Computed values

RbGaCr2O8 in C2/m by r2SCAN => ωLO,max 1043 cm⁻¹
LaMgCuSi2 in I-4m2 by r2SCAN => unscreened Drude plasma energy 3.16 eV, first (lowest) plasmon energy 14.32 eV, total solar absorptance of an opaque surface 49 %, visible transmittance T_vis at a film thickness of 10 nm 24 %, width of the hyperbolic frequency range 0.00 eV, absorptive part ε2 of the interband dielectric function averaged from 800 to 2500 nm 20
DySbI6 in C2 by r2SCAN+rVV10 (remark: 4f levels left out) => calculated direct band gap 2.70 eV, calculated band gap with SOC 2.38 eV, calculated direct band gap with SOC 2.42 eV
Ca2AlTaO6 in Fm-3m by HSEsol => calculated VBM–CBM gap 5.1 eV